Calculated properties

1. Ag2ZnSiSTe3 (space group Cm, No. 8): HSE06 cell volume V 442.5 Å³, number of formula units Z 2
2. BaSrV2O7 (space group C2, No. 5): r2SCAN+D3(BJ) cell volume V 375.2 Å³, number of atoms in the cell 22
3. TiZnGa2 (space group P4/mmm, No. 123): AM05 cell volume V 58.38 Å³, number of atoms in the cell 4
4. Cu2Zn3 (space group P-3m1): r²SCAN cell volume V 70.70 Å³, number of formula units Z 1
5. Ba3Cr2S6 (space group I4/mmm, No. 139): PET-OMat-S (machine-learned potential) cell volume V (Z = 2) 562.4 Å³
6. sodium hexafluorotitanate (Na2TiF6) (space group P-3m1, No. 164): r²SCAN cell volume V (Z = 3) 358.8 Å³, volume per atom 13.29 Å³
7. CaPt3Cu2 (space group P6/mmm, No. 191): HSE06 cell volume V (6 atoms) 102.6 Å³
8. Cd2Si2P3I3 (space group Cm, No. 8): rev-vdW-DF2 cell volume V (Z = 2) 500.3 Å³
9. titanium trialuminide (TiAl3) (space group P6_3/mmc, No. 194): r²SCAN cell volume V 124.6 Å³, number of formula units Z 2, volume per atom 15.58 Å³
10. Cs2LiInCl6 (space group P-3m1): PBEsol cell volume V 280.8 Å³, number of atoms in the cell 10
11. Cr4ZnB4 (space group Immm, No. 71): r²SCAN cell volume V 163.3 Å³, number of atoms in the cell 18, volume per atom 9.070 Å³
12. Pb2SSe (space group P4/nmm, No. 129): LDA cell volume V 206.2 Å³, number of atoms in the cell 8, volume per atom 25.77 Å³
13. CaAcSi2 (space group Amm2, No. 38): r²SCAN cell volume V 211.0 Å³, number of formula units Z 2, volume per atom 26.38 Å³
14. platinum diselenide (PtSe2) (space group R-3m, No. 166): vdW-DF2 cell volume V (hexagonal axes) 232.4 Å³, number of atoms in the cell 9
15. Sc3Ni2Zn (space group P4/mmm, No. 123): r²SCAN cell volume V (6 atoms) 99.16 Å³, volume per atom 16.53 Å³
16. tungsten sulfoselenide (WSeS) (space group P31c, No. 159): optB86b-vdW cell volume V (42 atoms) 842.9 Å³
17. Cu3Au-type Pt3In: LDA cell volume V 62.71 Å³, number of formula units Z 1, volume per atom 15.68 Å³
18. cadmium metastannate (CdSnO3) (space group C2/m, No. 12): MACE-MPA-0 (machine-learned potential) cell volume V 289.7 Å³, number of formula units Z 4
19. CaY3Se4 (space group Pm-3m, No. 221): r²SCAN cell volume V 193.8 Å³, number of atoms in the cell 8, volume per atom 24.23 Å³
20. CaY2Ag2O5 (space group P2_1/m, No. 11): r²SCAN cell volume V 1275 Å³, number of formula units Z 8
21. Ti2NbSb (space group Ama2): PET-OMAD-S (machine-learned potential) cell volume V (16 atoms) 277.2 Å³
22. Zn4TeO7 (space group F-43m, No. 216): PBEsol cell volume V (48 atoms) 632.1 Å³
23. Ga7AlN8 (space group Cm, No. 8): CHGNet 0.3.0 (machine-learned potential) cell volume V (32 atoms) 369.7 Å³, volume per atom 11.55 Å³
24. Ti2PtNiGe2 (space group R3m, No. 160): PBEsol cell volume V (hexagonal axes, 18 atoms) 287.4 Å³, volume per atom 15.97 Å³